Computed values

With r2SCAN, we obtain for Cs₂TcH₉ (P6̄2m, #189) a cell volume V (Z = 3) of 572.4 Å³.